Calculated properties

## AlFe2 in I4/mmm
GGA-PBEsol results
remark: doubtful: it relaxed to a cell whose proportions differ from the given one's by over 8%
unit cell volume: 69.53 Å³
number of formula units Z: 2
volume per atom: 11.59 Å³